Calculated properties

According to hybrid DFT (HSE06), a Sn–C defect pair (Sn_{Si}–C_{Si}) in quartz (SiO2) in P3_221 has a pairing energy (C_{Si}[+] + Sn_{Si}[0] → (C_{Si}-Sn_{Si})[+], positive means attraction) of 0.57 eV and a pairing energy (C_{Si}[0] + Sn_{Si}[0] → (C_{Si}-Sn_{Si})[0], positive means attraction) of 0.55 eV.

At the PBE0 level, a vacancy–Ca defect pair (Vac_{Al}–Ca_{La}) in rhombohedral LaAlO3 (remark: a level of Ca_La–v_Al may be missing) shows a pairing energy (Ca_{La}[-] + Vac_{Al}[3-] → (Ca_{La}-Vac_{Al})[4-], positive means attraction) of -0.43 eV.